DFT results

## cubic Pt in Fm3̄m, under an applied pressure of 3 GPa
DFT (PBEsol) results
average DOS within approximately ±0.2 eV of the Fermi level: 1.770 states/eV per atom
average band velocity magnitude at EF: 4.401 10⁵ m/s
orientationally averaged unscreened plasma frequency: 8.985 eV
product of resistivity and electron mean free path, averaged over directions: 3.425 10⁻¹⁶ Ω m²
expt.: Pt (Fm-3m) at ambient pressure: plasma energy 6.6 eV (300 K, infrared Drude fit)

## hexagonal CuLi₂As in P6₃/mmc
optB88-vdW results
calculated VBM–CBM gap: 0.00 eV

## Fe2PBr in P4mm, sheet, 1 layer
PBE+D3(BJ) results
energy of cleavage: 0.52 J/m2

## tetragonal PdAg₂Cl₄ in P4/mmm
r²SCAN+rVV10 with independent particles and HSE06's gap, where absorption reaches 1 per μm results
remark: by direct transitions alone, 1.13 eV above the indirect gap
photon energy at which the absorption coefficient reaches 1 μm⁻¹: 3.13 eV

## Hg3(BO3)2 in R-3c
r2SCAN meta-GGA results
DOS effective mass of electrons mde: 1.35 m0
effective electron mass mn* in the direction of lowest mass: 1.02 m0
maximum directional electron effective mass: 2.15 m0
CB to CB+1 separation ΔE at the CBM k-point: 1.86 eV
m*_DOS,h: 19.30 m0
smallest principal effective mass of holes: 3.46 m0

## tetragonal Co₄LaBaAs₄ in P4/mmm
r2SCAN meta-GGA results
volumetric mass density: 7.24 g/cc
formation energy with respect to competing phases: 36 meV/atom
cohesive energy per atom: 4.32 eV/atom
total DOS at the Fermi energy: 0.55 per eV per atom

## orthorhombic Al₂Ba₂GeSi in Imm2
DFT (PBEsol) results
electron-phonon resistivity at 300 K along the direction of highest conductivity: 71.96 μΩ-cm
ratio of the resistivity along the least conductive direction to that along the most conductive: 3.66
Ziman resistivity ρe-ph at T = 77 K: 20.23 μΩ-cm
phonon-limited TCR at 300 K: 0.35 % per K
electron mean free time in the Drude model at 300 K: 4.4 fs
Drude plasma frequency ωp from PBEsol: 3.41 eV

## Bi3IBr in C2/m
r²SCAN+rVV10 results
conduction-band effective mass: 0.25 m0

## cubic Be₆Li₆K₈SiF₃₀ in Pm3̄
r²SCAN+rVV10 results
E_f: -3.35 eV/atom

## orthorhombic CrMnBr₄ in P2₁2₁2
r²SCAN+U+rVV10 results
site magnetic moment (max.): 4.50 μB
μ_0M_s: 0.00 T
E(lowest non-FM order) − E(FM): -15 meV per magnetic atom

## trigonal Ga₂Fe₂S₅ in P3̄m1
HSE06 hybrid DFT results
calculated VBM–CBM gap: 1.87 eV

## rhombohedral Au₃CuS₂ in R3̄m
HSE06 hybrid DFT results
calculated VBM–CBM gap: 2.70 eV

## hexagonal Bi₂Sn₂NaK in P6₃mc
r2SCAN meta-GGA results
net magnetization: 0.00 μ_B/atom

## monoclinic FeCoLi₃O₅ in P2₁
r²SCAN+U results
V/N: 10.8 Å³ per atom

## orthorhombic Fe₂Cs₂O₃Se in Pma2
r2SCAN meta-GGA results
volumetric mass density: 4.68 g/cc
formation energy with respect to competing phases: 10 meV/atom
cohesive energy per atom: 4.29 eV/atom

## KNi2(PO4)2 in R-3
r2SCAN meta-GGA results
remark: the magnetic order is undecided
net magnetization: 0.23 μ_B/atom